DFT results

Ga1 La3 O6 (Cmc21), Mg replacing Ga; r²SCAN with HSE06 band edges; number of unpaired electrons (q = 0) 1; number of unpaired electrons (q = -1) 0.00
K1 Nb3 O8 (Cmcm), missing Nb atom, site 4c at 0 0.76 0.25; r²SCAN with HSE06 band edges; number of unpaired electrons (q = -3) 0.00; number of unpaired electrons (q = -5) 0.00
ZnSeO3 (Pnma), Co on Zn's site; r²SCAN with HSE06 band edges; number of unpaired electrons (q = +2) 1; number of unpaired electrons (q = 0) 3; number of unpaired electrons (q = -1) 2
Ni2 O7 Sc2 (Fd-3m), F replacing O, site 48f at 0.34 0.12 0.12; r²SCAN with HSE06 band edges (remark: further charges may be stable); number of unpaired electrons (q = +1) 0.00; number of unpaired electrons (q = 0) 1
C10H12La2O16 (P21/c), N on O's site, site 4e at 0.03 0.7 0.1; r²SCAN+rVV10 with HSE06 band edges; number of unpaired electrons (q = +1) 0.00; number of unpaired electrons (q = 0) 1; number of unpaired electrons (q = -1) 0.00
Aurivillius-phase Bi2W2O9 (Pbcn), missing W atom; r²SCAN with HSE06 band edges; number of unpaired electrons (q = -4) 0.00; number of unpaired electrons (q = -6) 0.00
orpiment (As2S3) (P21/c), Se replacing As, site 4e at 0.1 0.31 0.23; r²SCAN+rVV10 with HSE06 band edges; number of unpaired electrons (q = +1) 0.00; number of unpaired electrons (q = 0) 1; number of unpaired electrons (q = -1) 0.00
Al1 As1 Se1 Zn1 (R3m), As on the Se site; r²SCAN with HSE06 band edges; number of unpaired electrons (q = 0) 1; number of unpaired electrons (q = -1) 0.00
polar orthorhombic ZrO2, W replacing Zr; r²SCAN with HSE06 band edges (remark: further charges may be stable); number of unpaired electrons (q = +2) 0.00; number of unpaired electrons (q = +1) 1; number of unpaired electrons (q = 0) 2; number of unpaired electrons (q = -1) 3; number of unpaired electrons (q = -3) 1
half-Heusler TaRuSb, C replacing Sb; r²SCAN with HSE06 band edges; number of unpaired electrons (q = +3) 0.00; number of unpaired electrons (q = +1) 0.00; number of unpaired electrons (q = 0) 1; number of unpaired electrons (q = -1) 0.00
Mg5SeS4 (I4/mmm), Li on Mg's site, site 2a at 0 0 0; r²SCAN with HSE06 band edges (remark: further charges may be stable); number of unpaired electrons (q = 0) 1; number of unpaired electrons (q = -1) 0.00
Ba2 Bi1 La1 O6 (C2/m), K replacing Ba; r²SCAN with HSE06 band edges (remark: further charges may be stable); number of unpaired electrons (q = +2) 1; number of unpaired electrons (q = -1) 0.00
Au1 Ca1 Se3 Y1 (P21/m), missing Y atom; r²SCAN with HSE06 band edges (remark: further charges may be stable); number of unpaired electrons (q = -2) 1; number of unpaired electrons (q = -3) 0.00
Cs1 H5 N2 (Pnma), C replacing N, site 4c at 0.49 0.25 0.74; r²SCAN with HSE06 band edges; number of unpaired electrons (q = 0) 1; number of unpaired electrons (q = -1) 0.00
wurtzite ZnSe (P63mc), Zn vacancy; r²SCAN with HSE06 band edges (remark: further charges may be stable); number of unpaired electrons (q = +2) 0.00; number of unpaired electrons (q = 0) 0.00; number of unpaired electrons (q = -1) 1; number of unpaired electrons (q = -2) 0.00
rock-salt AlN, Ti replacing Al; r²SCAN with HSE06 band edges; number of unpaired electrons (q = +1) 0.00; number of unpaired electrons (q = 0) 1; number of unpaired electrons (q = -1) 2; number of unpaired electrons (q = -2) 3